Simulation summary

Q: What does r2SCAN meta-GGA give for Cs5CI4 (P-1)?
A: The magnetic moment is 0.00 μB/formula unit.

Q: What does DFT (PBE) give for KRbMn2F6 (Fm-3m, cubic) (remark: not the ground state)?
A: The magnetic moment per formula unit is 10.0 μB.

Task: estimate the MS2 result for schreibersite (triiron phosphide).
Answer: net moment 5.99 μB/formula unit

Q: What does r2SCAN+rVV10 give for Ba3NiO4 (R-3c) (remark: the magnetic order is undecided)?
A: The total magnetic moment per formula unit is 2.0 μB.